First-principles data

MoFeIr2 in Pmmm by TM (remark: not the ground state) -> volume of the conventional unit cell 55.25 Å³, number of formula units Z 1
Na1 Nb6 O36 Sr3 Te3 W3 in P3̄m1, #164 by DFT-r2SCAN -> cell volume V 719.7 Å³, number of formula units Z 1
Nb1 S4 Se4 W3 in Pm, #6 by GFN1-xTB (tight binding) -> conventional cell volume (Z = 1) 211.2 Å³
Li1 Pt1 in Pmmn, #59 by DFT-PBEsol -> volume of the conventional unit cell 56.03 Å³, number of atoms in the cell 4
SrAl in P63/mmc by DFT-HSE06 -> cell volume (Z = 4) 297.4 Å³
Ba1 Cu1 Ge1 Sr1 in R3m, #160 by DFT-r2SCAN -> unit-cell volume (hexagonal axes) 426.9 Å³, number of atoms in the cell 12
Sn1 Te4 Ti1 in P3̄m1, #164 by PBE+D3(BJ) -> volume of the conventional unit cell (Z = 2) 335.1 Å³
Bi2 Eu1 I1 O4 in P4/mmm, #123 by DFT-r2SCAN -> unit cell volume (Z = 1) 151.2 Å³
Co3 Ni8 O32 P8 Pb1 in P1, #1 by r²SCAN+U -> unit-cell volume 591.8 Å³, number of atoms in the cell 52, volume per atom 11.38 Å³
Hf1 O1 S1 in P4̄m2, #115 by PET-OMAD-S+D3(BJ) (machine-learned potential) (remark: doubtful: it relaxed to a cell whose proportions differ from the given one's by over 8%) -> conventional cell volume 105.4 Å³, number of atoms in the cell 6
Mn1 Ru1 Se4 in Cmmm, #65 by DFT-PBE -> volume of the conventional unit cell 248.9 Å³, number of formula units Z 2
La1 Mn1 Si2 in Cmcm, #63 by DFT-PBEsol -> unit cell volume 287.4 Å³, number of formula units Z 4
C2 La3 Si2 in I4/mmm, #139 by DFT (LDA) -> conventional cell volume 283.7 Å³, number of atoms in the cell 14, volume per atom 20.27 Å³
Br1 Cl2 Sb1 in P2₁/m, #11 by r²SCAN+rVV10 -> volume of the unit cell 245.3 Å³, number of formula units Z 2
Na3 P1 in Fm3̄m, #225 by PW91 -> conventional cell volume (16 atoms) 344.2 Å³
Au1 La1 Sb2 in P4/nmm, #129 by DFT-r2SCAN -> unit cell volume (8 atoms) 212.1 Å³, volume per atom 26.52 Å³
In1 Ni5 in Cmmm, #65 by optB88-vdW -> volume of the conventional unit cell 148.9 Å³, number of formula units Z 2, volume per atom 12.41 Å³
Nb3Ru in P4/mmm by OFR2 -> cell volume V 66.28 Å³, number of atoms in the cell 4
Mo1 Ru1 Ti2 in P4/mmm, #123 by PET-OMAD-S (machine-learned potential) -> volume of the conventional unit cell (Z = 1) 58.69 Å³
CaBe2Ge2 in P4/nmm by WC -> volume of the unit cell 157.0 Å³, number of atoms in the cell 10
S8 Sn3 Zr1 in R3̄m, #166 by PET-MAD-S 1.6 (machine-learned potential) -> volume of the conventional unit cell (hexagonal axes) 858.4 Å³, number of atoms in the cell 36
Al1 Bi1 Cl4 in R3, #146 by DFT-r2SCAN -> unit-cell volume (hexagonal axes) 4306 Å³, number of formula units Z 18
Na2Te in Fm-3m by rev-vdW-DF2 -> unit-cell volume (12 atoms) 386.2 Å³
zinc-blende ZnSe in F-43m by r²SCAN+D4 -> volume of the unit cell 179.8 Å³, number of formula units Z 4